Calculated properties

compound; space group; case; method; result
monoclinic Mg₂Pd₂Al₃; C2/m; -; DFT-r2SCAN; "stiffness matrix element C11 141 GPa; stiffness matrix element C12 54.7 GPa; stiffness matrix element C13 48.1 GPa; stiffness matrix element C22 177 GPa; stiffness matrix element C23 77.5 GPa; stiffness matrix element C33 180 GPa"
TaNbSe4; P-6m2; -; DFT-HSE06; "size of the largest magnetic moment inside any niobium atomic sphere 0.60 μ_B; size of the largest magnetic moment inside any tantalum atomic sphere 0.42 μ_B"
monoclinic In₃GaAs₂Sb₂; C2/m; -; DFT-HSE06; compression modulus 60 GPa
VCrWO₆; P4₂/mnm; configurationally random alloy; r²SCAN+U; "alloy mixing energy E_mix -0.7 meV atom⁻¹; regular-solution coefficient of the mixing energy -0.013 eV per shared site; spin magnetisation per atom 0.00 μ_B/atom; density ρ 6.71 g/cm3; relative excess volume V^E/V_Vegard 0.0 %"
RbBaScMoO6; F-43m; -; DFT-r2SCAN; compression modulus 154 GPa
trigonal Nb₂C; P3̄m1; (101̄0) biaxial strain, ε = +0.8%; SevenNet-0 (machine-learned potential); atomic volume 14.4 A^3/atom
monoclinic NiV₂S₄; C2/m; -; DFT-r2SCAN; E_form -1.02 eV per atom
tetragonal La₂Zn₃InGa₄; P4̄m2; -; DFT-r2SCAN; calculated energy band gap 0.00 eV
hexagonal GeI₂; P6₃mc; -; MS0; direction-averaged hole mass mh (harmonic mean) 1.424 m_0
rhombohedral Sr₂CuSi; R3m; -; r²SCAN+rVV10; E_form -0.34 eV per atom
Ni5Rh6Ir; Cmmm; -; DFT-r2SCAN; "DOS(EF) (with SOC) 1.12 per eV per atom; SOC-corrected cohesive energy 5.03 eV per atom"
orthorhombic NiGeWO₆; Pbcn; -; PET-OMat, harmonic, on a structure that the potential relaxed and DFT didn't; "lowest zone-center optical phonon frequency (MLIP, imaginary shown as negative) 62 1/cm; highest Γ-point phonon frequency without LO-TO splitting (machine-learning potential) 865 1/cm; MLIP-predicted frequency of the softest cell-doubling mode (negative for an unstable mode) 34 1/cm; largest imaginary phonon frequency from a machine-learning potential (given as negative, 0 if none) 0 1/cm; maximum phonon frequency (machine-learning potential) 870 1/cm; MLIP-predicted mean phonon wavenumber 390 1/cm"